First-principles data

Calculations on Ag1 In1 Se4 Si1 (I4̄, #82) with r²SCAN+rVV10 and r²SCAN yield a dimensionless Fröhlich coupling strength for electrons of 0.431, a stabilisation energy of the electron polaron of 11 meV, an electron polaron effective mass of 0.21 mₑ, a valence-band Fröhlich constant of 1.08, an E_b (hole polaron) of 27 meV and a hole effective mass including the polaron correction of 1.4 mₑ.